First-principles data

According to r2SCAN with HSE06 band edges, an antimony atom occupying a tin lattice site (Sb$_\text{Sn}$) in SnAg$_2$GeS$_4$ (Pmn2$_1$) has a trap level E$_t$ − E$_v$ (1+/0) of 1.33 eV, a trap depth E$_c$ − E$_t$ (1+/0) of 0.86 eV, a trap level E$_t$ − E$_v$ (0/1−) of 1.49 eV and a trap depth E$_c$ − E$_t$ (0/1−) of 0.70 eV.
According to DD-RSH-CAM, a tantalum-on-silver antisite (Ta$_\text{Ag}$) in TaAgO$_3$ (R$\bar{3}$c) (remark: further charges may be stable) has a trap level E$_t$ − E$_v$ (4+/3+) of 4.23 eV, a trap depth E$_c$ − E$_t$ (4+/3+) of 0.02 eV, a trap level E$_t$ − E$_v$ (3+/2+) of 4.24 eV, a trap depth E$_c$ − E$_t$ (3+/2+) of 0.00 eV, a trap level E$_t$ − E$_v$ (2+/1+) of 4.24 eV and a trap depth E$_c$ − E$_t$ (2+/1+) of 0.00 eV.
At the r2SCAN+rVV10 with HSE06 band edges level, a carbon atom occupying an antimony lattice site (C$_\text{Sb}$) in AgBa$_2$Sb (Fm$\bar{3}$m) shows a trap level E$_t$ − E$_v$ (0/1−) of 0.19 eV and a trap depth E$_c$ − E$_t$ (0/1−) of 0.28 eV.
At the r2SCAN with HSE06 band edges level, a chlorine atom occupying an oxygen lattice site (Cl$_\text{O}$) in Lu$_2$O$_4$ (C2/m) (Wyckoff 4i, at 0.4 0 0.55 in direct coordinates) shows a trap level E$_t$ − E$_v$ (1+/0) of 2.30 eV, a trap depth E$_c$ − E$_t$ (1+/0) of 3.63 eV, a trap level E$_t$ − E$_v$ (0/1−) of 2.92 eV and a trap depth E$_c$ − E$_t$ (0/1−) of 3.01 eV.
According to hybrid DFT (HSE06), the fluorine-vacancy pair (F$_\text{O}$–V$_\text{O}$) in rutile TiO$_2$ (P4$_2$/mnm) (remark: sensitive to the host's soft mode; F_O–v_O(+3) may not be converged) has a trap level E$_t$ − E$_v$ (3+/1+) of 3.14 eV and a trap depth E$_c$ − E$_t$ (3+/1+) of 0.25 eV.
At the r2SCAN+rVV10 with HSE06 band edges level, an oxygen atom occupying a sulfur lattice site (O$_\text{S}$) in Ga$_2$TeS$_4$ (I4/m) (remark: further charges may be stable) shows a trap level E$_t$ − E$_v$ (1+/0) of 0.04 eV and a trap depth E$_c$ − E$_t$ (1+/0) of 2.54 eV.
At the hybrid DFT (HSE06) level, a sulfur atom occupying a fluorine lattice site (S$_\text{F}$) in rhombohedral YOF (remark: further charges may be stable) shows a trap level E$_t$ − E$_v$ (1+/1−) of 2.48 eV and a trap depth E$_c$ − E$_t$ (1+/1−) of 4.16 eV.
According to hybrid DFT (HSE06), a carbon atom occupying an oxygen lattice site (C$_\text{O}$) in ferroelectric TaLiO$_3$ (remark: further charges may be stable) has a trap level E$_t$ − E$_v$ (4+/2−) of 3.50 eV and a trap depth E$_c$ − E$_t$ (4+/2−) of 1.90 eV.
At the r2SCAN with HSE06 band edges level, a samarium atom occupying a sodium lattice site (Sm$_\text{Na}$) in CuNa$_2$H$_3$ (Cmce) (Wyckoff position 8f (0, 0.05, 0.15)) (remark: 4f levels left out) shows a trap level E$_t$ − E$_v$ (1−/2−) of 3.64 eV and a trap depth E$_c$ − E$_t$ (1−/2−) of 0.00 eV.
According to r2SCAN+rVV10 with HSE06 band edges, a lithium atom occupying a cadmium lattice site (Li$_\text{Cd}$) in ordered Cd$_{0.5}$Zn$_{0.5}$Te (P$\bar{4}$m2) has a trap level E$_t$ − E$_v$ (0/1−) of 0.06 eV and a trap depth E$_c$ − E$_t$ (0/1−) of 1.76 eV.
According to r2SCAN+rVV10 with HSE06 band edges, a sulfur atom occupying a chlorine lattice site (S$_\text{Cl}$) in ordered MgBr$_{0.5}$Cl$_{1.5}$ (R$\bar{3}$m) has a trap level E$_t$ − E$_v$ (1+/0) of 1.08 eV, a trap depth E$_c$ − E$_t$ (1+/0) of 5.44 eV, a trap level E$_t$ − E$_v$ (0/1−) of 2.56 eV and a trap depth E$_c$ − E$_t$ (0/1−) of 3.96 eV.
At the DD-RSH-CAM level, interstitial S in Mg5Se4S (Immm) shows a trap level E$_t$ − E$_v$ (1+/0) of 0.24 eV and a trap depth E$_c$ − E$_t$ (1+/0) of 2.91 eV.
At the DD-RSH-CAM level, a boron atom occupying a zirconium lattice site (B$_\text{Zr}$) in monoclinic ZrO$_2$ shows a trap level E$_t$ − E$_v$ (0/1−) of 1.76 eV and a trap depth E$_c$ − E$_t$ (0/1−) of 4.52 eV.
According to r2SCAN with HSE06 band edges, a N atom occupying a Se lattice site (N_{Se}) in hexagonal CuTb₃SiSe₇ (P6₃) (site 6c at 0.1 0.58 0.74) (remark: further charges may be stable; 4f levels left out) has a trap level E$_t$ − E$_v$ (0/1−) of 0.35 eV and a trap depth E$_c$ − E$_t$ (0/1−) of 2.00 eV.
At the r2SCAN with HSE06 band edges level, Tb on Ba's site in BaMg(CO3)2 (R-3c) (remark: further charges may be stable; 4f levels left out) shows a trap level E$_t$ − E$_v$ (1−/2−) of 5.40 eV.
At the hybrid DFT (HSE06) level, a cobalt vacancy (V$_\text{Co}$) in calcium-ferrite-type Co$_2$CaO$_4$ (4c lattice site at (0.06, 0.25, 0.39) in reduced coordinates) shows a trap level E$_t$ − E$_v$ (1−/2−) of 1.45 eV, a trap depth E$_c$ − E$_t$ (1−/2−) of 2.11 eV, a trap level E$_t$ − E$_v$ (2−/3−) of 1.79 eV and a trap depth E$_c$ − E$_t$ (2−/3−) of 1.77 eV.
According to r2SCAN+rVV10 with HSE06 band edges, a hydrogen interstitial defect (H$_\text{i}$) in S$_2$I$_2$O$_{11}$ (P2$_1$/c) (remark: further charges may be stable) has a trap level E$_t$ − E$_v$ (1+/1−) of 3.10 eV and a trap depth E$_c$ − E$_t$ (1+/1−) of 1.23 eV.
According to hybrid DFT (HSE06), a nitrogen atom occupying an oxygen lattice site (N$_\text{O}$) in Bi$_6$TeO$_{12}$ (R$\bar{3}$) (Wyckoff position 18f (0.04, 0.17, 0.88)) has a trap level E$_t$ − E$_v$ (1+/0) of 0.60 eV, a trap depth E$_c$ − E$_t$ (1+/0) of 2.93 eV, a trap level E$_t$ − E$_v$ (0/1−) of 1.17 eV and a trap depth E$_c$ − E$_t$ (0/1−) of 2.35 eV.
At the r2SCAN with HSE06 band edges level, a ruthenium interstitial defect (Ru$_\text{i}$) in cubic Sc$_2$O$_3$ (Ia$\bar{3}$) (remark: further charges may be stable) shows a trap level E$_t$ − E$_v$ (1+/0) of 4.40 eV and a trap depth E$_c$ − E$_t$ (1+/0) of 1.30 eV.
According to DFT (r2SCAN), a titanium interstitial defect (Ti$_\text{i}$) in amorphous Al$_{50}$N$_{50}$ (averaged over sites) (remark: the same calculation in HSE06 failed its lab check in oxides; a learned potential made the glass) has a trap level E$_t$ − E$_v$ (3+/2+) of 0.86 eV, a trap level E$_t$ − E$_v$ (2+/1+) of 1.69 eV, a trap level E$_t$ − E$_v$ (1+/0) of 2.10 eV and a trap level E$_t$ − E$_v$ (2+/0) of 1.90 eV.
At the hybrid DFT (HSE06) level, a hydrogen interstitial defect (H$_\text{i}$) in Ta$_3$NaO$_8$ (Ibam) shows a trap level E$_t$ − E$_v$ (1+/0) of 4.22 eV and a trap depth E$_c$ − E$_t$ (1+/0) of 0.01 eV.
According to hybrid DFT (HSE06), the nitrogen-sodium pair (N$_\text{O}$–Na$_\text{Zn}$) in ZnO has a trap level E$_t$ − E$_v$ (2+/1−) of 1.02 eV and a trap depth E$_c$ − E$_t$ (2+/1−) of 1.52 eV.
At the PBE0 level, the germanium-silicon pair (Ge$_\text{Si}$–Si$_\text{N}$) in beta-Si$_3$N$_4$ (remark: Ge_Si–Si_N(+1) can rearrange into a lower defect; the host may rearrange around Ge_Si–Si_N(+1); Ge_Si–Si_N can rearrange into a lower defect) shows a trap level E$_t$ − E$_v$ (2+/1+) of 1.85 eV and a trap level E$_t$ − E$_v$ (1+/1−) of 2.75 eV.
According to r2SCAN with HSE06 band edges, W on Nb's site in monoclinic AlNbO4 (C2/m) (remark: further charges may be stable) has a trap level E$_t$ − E$_v$ (1+/0) of 4.08 eV.